* LuBiO3 (space group R3c): DFT-r2SCAN phonon frequency ω of the mode with the highest Raman intensity 72 cm⁻¹, percent area of the most intense Raman band 24, absolute Raman scattering efficiency of the strongest line 870 ×10⁻⁹ per cm per sr, summed Raman efficiency ΣS_i (all peaks) 3600 ×10⁻⁹ per cm per sr, average electronic dielectric constant 5.00
* SrCaP2 (space group P-62m): r²SCAN+rVV10 and r²SCAN phonon frequency ω of the mode with the highest Raman intensity 212 cm⁻¹, percent area of the most intense Raman band 23, absolute Raman scattering efficiency of the strongest line 500 ×10⁻⁹ per cm per sr, summed Raman efficiency ΣS_i (all peaks) 2100 ×10⁻⁹ per cm per sr, average electronic dielectric constant 6.88
* LaAuO3 (space group Pbcm): DFT-r2SCAN phonon frequency ω of the mode with the highest Raman intensity 655 cm⁻¹, percent area of the most intense Raman band 39, absolute Raman scattering efficiency of the strongest line 1100 ×10⁻⁹ per cm per sr, summed Raman efficiency ΣS_i (all peaks) 2700 ×10⁻⁹ per cm per sr, average electronic dielectric constant 5.26
* MgGa2Te4 (space group I-4): r²SCAN+rVV10 and r²SCAN phonon frequency ω of the mode with the highest Raman intensity 99 cm⁻¹, percent area of the most intense Raman band 51, absolute Raman scattering efficiency of the strongest line 7300 ×10⁻⁹ per cm per sr, summed Raman efficiency ΣS_i (all peaks) 14000 ×10⁻⁹ per cm per sr, average electronic dielectric constant 7.73
* ordered Mg0.5Cd0.5Te0.5Se0.5 (space group R3m): r²SCAN+rVV10 and r²SCAN phonon frequency ω of the mode with the highest Raman intensity 131 cm⁻¹, percent area of the most intense Raman band 75, absolute Raman scattering efficiency of the strongest line 350 ×10⁻⁹ per cm per sr, summed Raman efficiency ΣS_i (all peaks) 460 ×10⁻⁹ per cm per sr, average electronic dielectric constant 5.75
* 6H-Ba3SrTa2O9: DFT-r2SCAN phonon frequency ω of the mode with the highest Raman intensity 79 cm⁻¹, percent area of the most intense Raman band 21, absolute Raman scattering efficiency of the strongest line 86 ×10⁻⁹ per cm per sr, summed Raman efficiency ΣS_i (all peaks) 410 ×10⁻⁹ per cm per sr, average electronic dielectric constant 3.71
* MgTe2O5 (space group Pbcn): DFT-r2SCAN phonon frequency ω of the mode with the highest Raman intensity 136 cm⁻¹, percent area of the most intense Raman band 15, absolute Raman scattering efficiency of the strongest line 570 ×10⁻⁹ per cm per sr, summed Raman efficiency ΣS_i (all peaks) 3900 ×10⁻⁹ per cm per sr, average electronic dielectric constant 4.15
* BaCaMgSbAs (space group Cmc2_1): r²SCAN+rVV10 and r²SCAN phonon frequency ω of the mode with the highest Raman intensity 88 cm⁻¹, percent area of the most intense Raman band 28, absolute Raman scattering efficiency of the strongest line 1100 ×10⁻⁹ per cm per sr, summed Raman efficiency ΣS_i (all peaks) 3900 ×10⁻⁹ per cm per sr, average electronic dielectric constant 8.52
* monoclinic β-molybdic anhydride: DFT-r2SCAN phonon frequency ω of the mode with the highest Raman intensity 856 cm⁻¹, percent area of the most intense Raman band 52, absolute Raman scattering efficiency of the strongest line 5000 ×10⁻⁹ per cm per sr, summed Raman efficiency ΣS_i (all peaks) 9700 ×10⁻⁹ per cm per sr, average electronic dielectric constant 5.28 [expt.: MoO3 (Pnma): electronic permittivity 5.7]
* Bi3InSe6 (space group R3m): r²SCAN+rVV10 and r²SCAN phonon frequency ω of the mode with the highest Raman intensity 78 cm⁻¹, percent area of the most intense Raman band 25, absolute Raman scattering efficiency of the strongest line 25000 ×10⁻⁹ per cm per sr, summed Raman efficiency ΣS_i (all peaks) 100000 ×10⁻⁹ per cm per sr, average electronic dielectric constant 13.88
* δ-AuSn (space group P6_3/mmc): DFT-r2SCAN phonon frequency ω of the mode with the highest Raman intensity 105 cm⁻¹
* CsBe2(BO3)F2 (space group R32): DFT-r2SCAN phonon frequency ω of the mode with the highest Raman intensity 984 cm⁻¹, percent area of the most intense Raman band 25, absolute Raman scattering efficiency of the strongest line 4.8 ×10⁻⁹ per cm per sr, summed Raman efficiency ΣS_i (all peaks) 20 ×10⁻⁹ per cm per sr, average electronic dielectric constant 2.24